DFT (r2SCAN) gives cesium aluminate in I41/amd a magnetic moment per formula unit of 0.00 μB.

DFT (r2SCAN) predicts that HfTiSb in Pnma has a total spin moment of 0.00 μB/formula unit.

r²SCAN+rVV10 predicts that Sc2O3 in R-3c has a net moment m per formula unit of 0.00 μ_B.

rVV10 gives Cu2SnGeO6 in Pmm2 (remark: not the ground state) a total magnetic moment of 1.89 μB per formula unit.

r²SCAN+rVV10 gives CaBe2Ge2-type YIr2Si2 a net moment of 0.00 μB/formula unit.

r²SCAN+rVV10 gives NaIn2S3 in P-3m1 a total spin moment of 0.00 μB per formula unit.

DFT (r2SCAN) gives YZrAu in P21/m a magnetic moment of 0.35 μB/formula unit.

DFT (r2SCAN) predicts that Ba2BiRuO6 in P63/mmc has a magnetic moment of 0.00 μB per formula unit.

DFT (r2SCAN) gives Rb2AgFeF6 in I4/mmm a total spin moment of 0.00 μB/formula unit.

hybrid DFT (HSE06) gives MgRuN2 in Pna21 a total spin moment per formula unit of 0.00 μB.

r²SCAN+rVV10 predicts that Ca3Mg3N4 in P3m1 has a net magnetic moment of 0.00 μB per formula unit.

HISS predicts that CoPd3Ni4 in I4/mmm has a total magnetic moment of 6.02 μB/formula unit.

DFT (r2SCAN) predicts that NaNb6Se8 in P-3 has a total magnetic moment of 0.00 μB/formula unit.

DFT-PBEsol predicts that K6MgBi3 in P63/mmc has a net moment of 0.00 μB/formula unit.

DFT (r2SCAN) predicts that Nb3AlC2 in P63/mmc has a magnetic moment of 0.00 μB/formula unit.

r²SCANh predicts that Zn15SnGe8Si8As32 in P-4 has a total spin moment of 0.00 μB/formula unit.

DFT (r2SCAN) gives Ba3MoO6 in P21/c a magnetic moment of 0.00 μB per formula unit.

DFT (r2SCAN) gives SrCuSi3 in I4mm a total spin moment per formula unit of 0.00 μB.

DFT-PBEsol predicts that Cu4MnTe4 in I-42m has a total spin moment of 3.16 μB per formula unit.

r²SCAN+U predicts that CsFeP4O12 in P21 has a magnetic moment of 0.00 μB/formula unit.

DFT (r2SCAN) predicts that Zr2Au3 in P4/nmm has a total spin moment of 0.2 μB/formula unit.

DFT-PBEsol gives La2CdMoO6 in R-3 (remark: another spin order may be lower) a magnetic moment of 2.0 μB/formula unit.

hybrid DFT (HSE06) predicts that famatinite Cu3SbS4 in I-42m has a total spin moment per formula unit of 0.00 μB.

rev-vdW-DF2 gives TlBiO2 in C2/c a magnetic moment of 0.00 μB per formula unit.

r²SCAN+rVV10 predicts that Hg24Cd7RuSe32 in P1 has a net moment m per formula unit of 0.00 μ_B.

DFT-PBEsol predicts that Co5Ni in P4/mmm has a total magnetic moment per formula unit of 8.79 μB.

DFT (r2SCAN) predicts that RbCr3O5 in C2/m has a total magnetization of 3.00 μB per formula unit.

DFT (r2SCAN) predicts that LiBaSb in P63/mmc has a magnetic moment per formula unit of 0.00 μB.

DFT (r2SCAN) predicts that BaCa(O2)2 in P-1 has a net magnetic moment of 0.00 μB per formula unit.

DFT (r2SCAN) predicts that K2MgCl4 in I4/mmm has a total magnetic moment of 0.00 μB/formula unit.

DFT (r2SCAN) predicts that Ca2SnIrO6 in P21/c has a net magnetic moment of 0.00 μB per formula unit.

DFT (r2SCAN) gives Rb2MgZn2Si2H10 in C2/m a magnetic moment per formula unit of 0.00 μB.